DFT results

Compound; Space group; Functional; Result
Co₂SiO₄; Fd-3m; GGA-PBE; "volume of the unit cell 543.3 Å³; number of atoms in the cell 56"
ZrTaMnRu; P4mm; r²SCAN; "volume of the conventional unit cell 63.00 Å³; number of formula units Z 1"
C15 LuRh2; Fd-3m; vdW-DF3-opt2; volume of the unit cell (24 atoms) 407.3 Å³
NaHgN₃O₆; R3; BEEF-vdW; "volume of the unit cell (hexagonal axes) 536.1 Å³; number of atoms in the cell 33"
ZnGaAsS; R3m; HSE; "unit cell volume (hexagonal axes) 258.8 Å³; number of atoms in the cell 12"
Cs₂BaI₄; C2; r²SCAN; "unit-cell volume (28 atoms) 1405 Å³; volume per atom 50.17 Å³"
Au₂InO₄; I4₁/a; HSE; "unit-cell volume 347.6 Å³; number of formula units Z 4"
Cd₃PFI₂; Pm; optB88-vdW; volume of the unit cell (7 atoms) 235.4 Å³